Computed values

r²SCAN+D3(BJ) run on CdHg2S3 in P1 (remark: doubtful) finished: energy of mixing from HgS and CdS in the P3221 structure = 21.23 meV/atom